According to r²SCAN, the 119Sn Mössbauer spectrum of La2RhAu3Sn4 (P-4m2) has an average Mössbauer isomer shift (IS) referenced to CaSnO₃ or SnO₂ of 1.85 mm/s.
At the r²SCAN level, the 119Sn Mössbauer spectrum of Au7Sn5 (P-1) shows an average Mössbauer isomer shift (IS) referenced to CaSnO₃ or SnO₂ of 2.53 mm/s.
At the r²SCAN level, the 119Sn Mössbauer spectrum of Sc4Nb2Sn3N3 (C2/c) shows an average Mössbauer isomer shift (IS) referenced to CaSnO₃ or SnO₂ of 2.06 mm/s.
At the r²SCAN level, the Mössbauer hyperfine parameters of 119Sn in Pu₄Sn₃O₄ (I4/mmm) shows an average Mössbauer isomer shift (IS) referenced to CaSnO₃ or SnO₂ of 2.21 mm/s.